First-principles data

[r2SCAN+rVV10] hexagonal MoTe₂(0001) deposited on cubic CdSe(110): work of interfacial separation = 0.25 J/m2, minimum distance across the interface d_min = 3.58 Å, dipole potential step across the interface = -0.23 eV
[r2SCAN+rVV10] Fm-3m Pt(100) on Pm-3m YMg(100): work of interfacial separation = 4.90 J/m2, minimum distance across the interface d_min = 2.60 Å, junction contact potential = 2.78 eV
[r2SCAN+rVV10] HgF₂(110) deposited on monoclinic Al₂O₃(100): work of interfacial separation = 1.09 J/m2, minimum distance across the interface d_min = 1.83 Å, dipole potential step across the interface = -0.573 eV
[r2SCAN+rVV10] TaN(101̄1) (P6̄m2) deposited on BaCu₄S₃(010) (remark: this method failed a lab check: work of separation): work of interfacial separation = 2.50 J/m2
[r2SCAN+rVV10] AlAs(110) deposited on Lu₂O₃(110): work of interfacial separation = 1.10 J/m2, minimum distance across the interface d_min = 1.79 Å, dipole potential step across the interface = 2.23 eV
[r2SCAN+rVV10] 6H SiC(0001)B deposited on WS₂(0001): work of interfacial separation = 0.59 J/m2, minimum distance across the interface d_min = 2.30 Å, dipole potential step across the interface = 0.48 eV
[r2SCAN+rVV10] MoGe₂(101) deposited on YZn(100): work of interfacial separation = 3.11 J/m2, minimum distance across the interface d_min = 2.86 Å, junction contact potential = 1.46 eV
[r2SCAN+rVV10] WSi₂(001) deposited on ZrN(100): work of interfacial separation = 3.15 J/m2, minimum distance across the interface d_min = 1.83 Å, junction contact potential = 2.38 eV
[r2SCAN+rVV10] P42/mnm TaO2(100) on F-43m ZnSe(110) (remark: this method failed a lab check: work of separation): work of interfacial separation = 0.259 J/m2
[r2SCAN+rVV10] NiS(101̄1) deposited on Na₃P(101̄0) (remark: this method failed a lab check: work of separation): work of interfacial separation = 1.04 J/m2
[r2SCAN+rVV10] GdVO₄(110) deposited on CsBr(110): work of interfacial separation = 0.327 J/m2, minimum distance across the interface d_min = 2.96 Å, dipole potential step across the interface = 1.11 eV
[r2SCAN+rVV10] Ia-3 Gd2O3(110) on Fm-3m Cs2ZrCl6(110): work of interfacial separation = 0.31 J/m2, minimum distance across the interface d_min = 2.76 Å, dipole potential step across the interface = -0.63 eV
[r2SCAN+rVV10] Fm-3m TiN(100) on P-31m Li2ZrF6(10-10) (remark: this method failed a lab check: work of separation): work of interfacial separation = 0.481 J/m2
[r2SCAN+rVV10] PbZrO₃(011) deposited on BaTe₂(101): work of interfacial separation = 0.922 J/m2, minimum distance across the interface d_min = 2.43 Å, dipole potential step across the interface = 0.708 eV
[r2SCAN+rVV10] LuRh₂(111) deposited on Mo₂C(010): work of interfacial separation = 4.61 J/m2, minimum distance across the interface d_min = 1.99 Å, junction contact potential = 0.79 eV
[r2SCAN+rVV10] Sr₂Ru₃O₁₀(110) deposited on Ti₂AlN(0001): work of interfacial separation = 8.63 J/m2, minimum distance across the interface d_min = 1.87 Å, junction contact potential = 0.49 eV